DFT results

With GW (G0W0@r²SCAN), we obtain for Ga$_{4}$GeSb$_{2}$Te (space group I$\bar{4}$2m) a calculated band gap of 0.92 eV.